| formula | symmetry | case | functional | remark | result | expt. |
|---|---|---|---|---|---|---|
| C₂₂H₁₂F₈N₆NiO₂ | P1̄, No. 2 | - | r²SCAN+rVV10 | - | shortest Ni–N bond length 1.83 Å | - |
| HfCoGa2 | Cmcm | - | DFT-PBEsol | - | theoretical energy band gap 0.0 eV | - |
| Sn₂CaF₆ | P1̄, No. 2 | electron carriers | HSE06 + SOC | - | peak relaxation-time-normalized power factor at room temperature 9.1 ×10¹⁰ W/(m K² s); peak relaxation-time-normalized power factor at 600 K 23 ×10¹⁰ W/(m K² s); peak relaxation-time-normalized power factor at 900 K 34 ×10¹⁰ W/(m K² s) | - |
| InAl2NAs2 | Cm | on the lattice of InAl2NSb2 | DFT (LDA) | - | average DOS within approximately ±0.2 eV of the Fermi level 0.332 states/eV per atom | - |
| Ac2Cu2O5 | C2/m | - | r²SCAN+U | - | magnetization M 0.0 μB per atom | - |
| Co₂LaMgP₂ | P3̄m1, No. 164 | - | DFT (r2SCAN) | - | lowest zone-centre optic mode frequency (negative when imaginary) 104.2 1/cm | - |
| Zn₂MgS₂Te | Imm2, No. 44 | uniaxial [100] strain of -1.6% | DFT (r2SCAN) | - | strain energy 1.507 meV/atom; applied uniaxial stress (σ > 0 for tension) -1.263 GPa | - |
| BaAg6F12 | R-3m | (01-12) surface, ending in 2 F (out of AgF2) over Ag (out of AgF2) and 2 F, from the bulk band edges | hybrid DFT (HSE06) | - | surface ionization potential 7.2 eV | - |
| Sc2Sn5 | Pmmn | - | DFT (r2SCAN) | - | ⟨V_Bader⟩(Sc) 13.0 Å^3; ⟨V_Bader⟩(Sn) 28.6 Å^3 | - |
| NpY₃Li₄Se₈ | R3̄m, No. 166 | - | DFT (r2SCAN) | - | V_zz(Y) 0.78 ×10²¹ V/m²; Y-site field-gradient asymmetry parameter 0.24 | - |
| KAgCl₂ (potassium dichloroargentate(I)) | P2₁/c, No. 14 | - | r²SCAN+rVV10 | - | effective mass of holes in a direction inclined at 3° to [101̄] 2.6 m_0; hole effective mass along the b axis 2.7 m_0; effective mass of holes in a direction inclined at 3° to [101] 6.3 m_0 | - |
| GeSiS₄ | I4̄, No. 82 | S-on-Ge antisite defect | r²SCAN with HSE06 band edges | - | (2+/+) CTL above the VBM 0.53 eV; (2+/+) CTL below the CBM 3.05 eV; (+/0) CTL above the VBM 1.21 eV; donor ionization energy (+/0) 2.37 eV; acceptor ionization energy (0/-) 2.21 eV; (0/-) CTL below the CBM 1.37 eV | - |
| ZrNpRb₂O₆ | Fm3̄m, No. 225 | - | r²SCAN+U | - | V_zz(Rb) 0.00 ×10²¹ V/m²; V_zz(Np) 0.00 ×10²¹ V/m²; V_zz(Zr) -0.007 ×10²¹ V/m²; Zr-site field-gradient asymmetry parameter 0.00; magnitude of the Zr quadrupole coupling constant 0.030 MHz; max. NQR freq. (Zr) 0.009 MHz | - |
| Bi₃SbTe₆ | P2₁/m, No. 11 | p-type transport | HSE06 + SOC | - | Seebeck coefficient at 900 K and a carrier concentration of 1e+20 cm⁻³ 255 μV/K; Seebeck coefficient at 900 K and a carrier concentration of 1e+21 cm⁻³ 111 μV/K | - |
| ScBaF₅ | Immm, No. 71 | - | DFT (r2SCAN) | has imaginary modes | largest imaginary phonon frequency -58 1/cm; ω_max 633 1/cm; maximum longitudinal phonon frequency at the Gamma point 633 1/cm | - |
| GaLaBa₂Se₅ | P1̄, No. 2 | - | r²SCAN+rVV10 | - | number of 5p electrons per barium atom in filled states 6.0; centroid of the occupied Ba 5p PDOS (E_VBM = 0) -12.31 eV; number of 5d electrons per lanthanum atom in filled states 1.8; number of 4f electrons per lanthanum atom in filled states 0.2; centroid of the occupied La 4f PDOS (E_VBM = 0) -0.88 eV; number of 4s electrons per gallium atom in filled states 1.0 | - |
| CdCu₂SiSSe₃ | Cm, No. 8 | - | hybrid DFT (HSE06) | - | theoretical smallest direct gap 1.689 eV | - |
| Y2HfIr4Si3 | P-4m2 | - | DFT (r2SCAN) | - | G 66.6 GPa; Young's modulus 178 GPa; Poisson's ratio 0.34; crystal density 11.4 g/cm^3; bulk modulus (K) 182 GPa; universal anisotropic index 0.35 | - |
| HgMgS₂ | P3m1, No. 156 | missing Mg atom | r²SCAN with HSE06 band edges | further charges may be stable | (2+/-) CTL above the VBM 0.76 eV; (2+/-) CTL below the CBM 0.96 eV; (-/2-) CTL above the VBM 0.81 eV; (-/2-) CTL below the CBM 0.92 eV | - |
| ZrLa₂CaO₆ | R3, No. 146 | - | DFT (r2SCAN) | - | vibrational free energy at 50 K 55 meV/atom; vibrational free energy at 100 K 53 meV/atom; vibrational free energy at 200 K 41 meV/atom; vibrational free energy at 298 K 22 meV/atom; vibrational free energy at 600 K -77 meV/atom; vibrational free energy at 1000 K -264 meV/atom | - |
| double perovskite neodymium magnesium titanate | - | - | hybrid DFT (HSE06) | 4f levels left out | theoretical energy band gap 5.0 eV | - |
| Y2ScMgO | P4/mmm | - | DFT (r2SCAN) | - | absorption cross section per unit volume of a small sphere in water from 400 to 700 nm 21 μm²/μm³; absorption cross section per unit volume of a small sphere in water from 700 to 1350 nm 6.3 μm²/μm³ | - |
| Tl₃Ce₃Se₂STe₃ | Cm, No. 8 | - | hybrid DFT (HSE06) | - | ΔE_f -1.7 eV atom⁻¹ | - |
| AgErTe₂ | P3m1, No. 156 | - | r²SCAN+rVV10 | - | crystal density 7.16 g/cm^3; energy relative to competing phases 35 meV/atom | density = 7.8 g/cm³ (trigonal, CuScS2 type, single crystal, X-ray) |